Computed values

Q: What does r2SCAN meta-GGA give for MgAm2(BO3)2 in C2/m?
A: The conventional cell volume is 251.9 Å³ and the number of formula units Z is 2.

Task: estimate the r2SCAN meta-GGA result for ScAl4AgSe8 in R3m.
Answer: conventional cell volume (hexagonal axes, Z = 3) 949.2 Å³ and volume per atom 22.60 Å³

Task: estimate the GGA-PBEsol result for the rubidium gold silver sulfide Rb2AuAgS2 in C2/m.
Answer: conventional cell volume (Z = 2) 396.8 Å³ and volume per atom 33.06 Å³

Task: estimate the r2SCAN+D3(BJ) result for GeSSe in Cmmm.
Answer: conventional cell volume (Z = 4) 310.8 Å³ and volume per atom 25.90 Å³